DFT results

monoclinic MoRh₂Cu [P2₁/m] was studied in r²SCAN, where its conventional cell volume equals 544.4 Å³, its number of atoms in the cell equals 40 and its volume per atom equals 13.61 Å³. monoclinic TaNb₂W₈ [C2/m] was studied in r2SCAN+rVV10, where its cell volume V (22 atoms) equals 357.5 Å³. Within PET-OMat-S (machine-learned potential), Ga3AlAs4 [Pm] is found to have a volume of the conventional unit cell of 189.9 Å³ and a number of atoms in the cell of 8. hexagonal KBeSb [P6₃mc] was studied in PBEsol, where its volume of the unit cell equals 180.7 Å³ and its number of formula units Z equals 2. AgGaSe2 [R-3m] was studied in PBEsol, where its unit cell volume (hexagonal axes, Z = 3) equals 281.3 Å³. Si2SnGe [Cc] was studied in PET-OMAD-S (machine-learned potential), where its volume of the unit cell equals 380.5 Å³, its number of formula units Z equals 4 and its volume per atom equals 23.78 Å³. orthorhombic MgPb₂S₃ [Immm] was studied in SCAN+rVV10, where its volume of the unit cell equals 280.2 Å³ and its number of atoms in the cell equals 12. Within WC, tetragonal NaMg₂AlS₄ [I4̄2m] is found to have a unit cell volume (16 atoms) of 362.1 Å³. tetragonal Ta₂WMo₂ [I4mm] was studied in PBE, where its unit cell volume equals 166.0 Å³, its number of atoms in the cell equals 10 and its volume per atom equals 16.60 Å³. orthorhombic Ca₂La(O₂)₂F₃ [Cmcm] was studied in r²SCAN, where its volume of the conventional unit cell equals 535.6 Å³, its number of formula units Z equals 4 and its volume per atom equals 13.39 Å³. Within r2SCAN+D4, rhombohedral ZnAl [R3̄m] is found to have a unit cell volume (hexagonal axes, 12 atoms) of 180.5 Å³. Within r2SCANh, trigonal InAl₂As₃ [P3m1] is found to have a unit cell volume (Z = 1) of 147.0 Å³. monoclinic FeTaTe₃ [P2₁/m] was studied in r2SCAN+rVV10, where its volume of the conventional unit cell (10 atoms) equals 267.5 Å³. orthorhombic Sn₂Si₃ [Imm2] was studied in r²SCAN, where its unit cell volume (20 atoms) equals 510.6 Å³. trigonal SnSi₃ [P3m1] was studied in PBE, where its cell volume equals 95.83 Å³ and its number of atoms in the cell equals 4. CdPb5S2Se4 [P1] was studied in PBEsol (remark: doubtful: two programs disagree under PBEsol), where its unit cell volume (12 atoms) equals 320.7 Å³.